Calculated properties

orthorhombic PbAu2O5 in Cmcm, No. 63 / r2SCAN+rVV10 / volume of the conventional unit cell: 439.4 Å³ / number of formula units Z: 4
hexagonal MgY2Te4 in P-6m2, No. 187 / MACE-MPA-0 (machine-learned potential) / volume of the conventional unit cell (7 atoms): 287.0 Å³
tetragonal FeSb2O4 in P42/mbc, No. 135 / revPBE+D3 (remark: D3 may have made this false) / volume of the conventional unit cell (Z = 4): 441.3 Å³ / volume per atom: 15.76 Å³
rhombohedral HfSn in R-3m, No. 166 / GGA-PBEsol / volume of the conventional unit cell (hexagonal axes, 6 atoms): 129.6 Å³ / volume per atom: 21.60 Å³
trigonal Mg4Pb in P-3m1, No. 164 / GGA-PBEsol / volume of the conventional unit cell: 120.3 Å³ / number of atoms in the cell: 5
monoclinic Ba2Pt6ZnGe in C2/m, No. 12 / r²SCAN / volume of the conventional unit cell: 437.6 Å³ / number of atoms in the cell: 20
orthorhombic MnIrO4 in Cmmm, No. 65 / r²SCAN / volume of the conventional unit cell: 120.6 Å³ / number of formula units Z: 2
tetragonal Li2InGaTe4 in I-4, No. 82 / r2SCAN+rVV10 / volume of the conventional unit cell: 497.1 Å³ / number of formula units Z: 2 / volume per atom: 31.07 Å³
orthorhombic TiIrZn2 in Pmmn, No. 59 / r²SCAN / volume of the conventional unit cell (8 atoms): 113.9 Å³
rhombohedral Al7N2P5 in R3m, No. 160 / SevenNet-l3i5 (machine-learned potential) / volume of the conventional unit cell (hexagonal axes): 736.9 Å³ / number of atoms in the cell: 42 / volume per atom: 17.55 Å³
monoclinic MnFeSi2 in P21, No. 4 / r²SCAN / volume of the conventional unit cell: 90.80 Å³ / number of formula units Z: 2
trigonal NaLiMgSe2 in P3m1, No. 156 / PET-OMat-S (machine-learned potential) / volume of the conventional unit cell: 114.3 Å³ / number of formula units Z: 1
orthorhombic Mg2Pd2Ga in Immm, No. 71 / GGA-PBEsol / volume of the conventional unit cell: 171.6 Å³ / number of atoms in the cell: 10 / volume per atom: 17.16 Å³
NaLi2Sc4W3Mo2Co2 in P4/mmm / GGA-PBEsol / volume of the conventional unit cell (14 atoms): 255.9 Å³ / volume per atom: 18.28 Å³
tetragonal W3In in P4/mmm, No. 123 / r²SCAN / volume of the conventional unit cell (Z = 1): 68.41 Å³
trigonal BaAlGeH in P3m1, No. 156 / LDA / volume of the conventional unit cell: 80.69 Å³ / number of atoms in the cell: 4 / volume per atom: 20.17 Å³
rhombohedral ZnAlPSe in R3m, No. 160 / r²SCAN / volume of the conventional unit cell (hexagonal axes): 257.9 Å³ / number of formula units Z: 3
tetragonal VGeP in I4mm, No. 107 / LDA / volume of the conventional unit cell: 77.47 Å³ / number of formula units Z: 2
orthorhombic In2SnSe in Pmn21, No. 31 / GGA-PBEsol / volume of the conventional unit cell (Z = 2): 260.0 Å³
hexagonal Th2CBr in P63/mmc, No. 194 / r²SCAN / volume of the conventional unit cell (8 atoms): 186.8 Å³
cubic HfZrZn2 in Fm-3m, No. 225 / r²SCAN / volume of the conventional unit cell: 287.7 Å³ / number of formula units Z: 4 / volume per atom: 17.98 Å³
hcp Au in P63/mmc, No. 194 / GGA-PBE / volume of the conventional unit cell: 35.99 Å³ / number of atoms in the cell: 2
orthorhombic Y2Al in Pnma, No. 62 / GGA-PBEsol / volume of the conventional unit cell: 308.2 Å³ / number of formula units Z: 4
BaZnI4 in P21/c / r²SCAN / volume of the conventional unit cell (Z = 8): 2068 Å³ / volume per atom: 43.08 Å³
tetragonal CrMn2Co in P4/mmm, No. 123 / r²SCAN / volume of the conventional unit cell (Z = 1): 50.36 Å³
monoclinic Mg2HgZn2S5 in C2, No. 5 / r2SCAN+rVV10 / volume of the conventional unit cell: 432.8 Å³ / number of formula units Z: 2
orthorhombic BiSbF6 in Pmn21, No. 31 / r²SCAN / volume of the conventional unit cell: 239.0 Å³ / number of formula units Z: 2 / volume per atom: 14.94 Å³
wurtzite MnO in P63mc, No. 186 / r2SCAN+U / volume of the conventional unit cell (Z = 2): 53.20 Å³
Ti3ZnC2 in P63/mmc / r²SCAN / volume of the conventional unit cell (12 atoms): 150.7 Å³
trigonal LiSbP2Se6 in P-31c, No. 163 / r²SCAN / volume of the conventional unit cell: 527.8 Å³ / number of formula units Z: 2
orthorhombic Hf3Ni2IrCu3Al3 in Imm2, No. 44 / MACE-MPA-0 (machine-learned potential) / volume of the conventional unit cell (Z = 2): 355.0 Å³
orthorhombic AlZr3GeSiSe3 in Pmn21, No. 31 / r²SCAN / volume of the conventional unit cell: 344.3 Å³ / number of formula units Z: 2 / volume per atom: 19.13 Å³